First-principles data

Formula, Space group, Case, Functional, Result
InAl5P3Sb3, "P3m1, no. 156", (0001)-plane biaxial strain: +0.8%, mBEEF, average volume per atom 25.7 Å³ per atom
orthorhombic Co2Si, -, "Al incorporated on the Co sublattice (site 2 of 2), substitution level 1/16", r2SCAN meta-GGA, density of states within about 0.4 eV of the Fermi energy 0.581 states/eV per atom; spin polarisation near the Fermi level -26.82 %; total spin moment m_s of the cell 9.13 Bohr magnetons; largest atomic spin magnetic moment 1.035 Bohr magnetons
MnO(OH), "Pnma, no. 62", for T = 600 K, r2SCAN+U, phonon frequency below which 50% of the heat is carried for a grain size of 100 nm 139 cm-1; phonon frequency below which 90% of the heat is carried for a grain size of 100 nm 316 cm-1
"γ-Mg2GeO4(110) with a face-centered cubic Au(110) overlayer, fit 2", -, -, r2SCAN+rVV10, minimum distance across the interface d_min 2.24 Å; interface dipole -0.736 eV
C32H28Cl4CuN6O2, P-1, -, HSE06 hybrid DFT, calculated E_g (direct) 3.26 eV
BaCaBiBr, "R-3m, no. 166", -, r2SCAN meta-GGA, a 5.304 Å; unit cell dimension c 39.27 Å; calculated density 4.856 g/cm³; average nearest-neighbour interatomic distance 3.240 Å; mean separation ⟨d⟩ between calcium and its 4 closest neighbors 3.222 Å
Ag3Sn3Se8, "R-3m, no. 166", -, HSE06 hybrid DFT, magnitude of the largest Ag magnetic moment within atomic spheres 0.19 Bohr magnetons
CaLa2F8, "C2/m, no. 12", -, r2SCAN meta-GGA, highest lattice vibrational frequency 481 cm-1; highest zone-centre LO frequency 481 cm-1; DOS-weighted average phonon frequency ω_av 236 cm-1; Θ_D from the first moment of the phonon DOS 452 K; width of the largest phonon bandgap 17 cm-1; vibrational zero-point energy 43.9 meV/atom